Simulation summary

CrS3Sc (R-3) / r2SCAN meta-GGA / electron effective mass m* 1.30 m_e
C12H16NiO2S8 (P-1), at 2 GPa / HSE06+D3(BJ) / calculated minimum direct energy gap 0.855 eV / harmonic average of the effective mass of holes over crystal directions 1.104 m_e
BaO2PPa (P4mm) / r2SCAN meta-GGA / main component Vzz of the EFG tensor at Ba 15.0 ×10²¹ V/m² / quadrupole asymmetry parameter for barium 0.00 / abs(CQ) for Ba 85.6 MHz / frequency of the uppermost Ba NQR line 42.8 MHz / main component Vzz of the EFG tensor at Pa 36.3 ×10²¹ V/m² / quadrupole asymmetry parameter for protactinium 0.00
Hf3C2O (C2/m), (001) surface / DFT (PBEsol) / surface formation energy 2.13 J/m²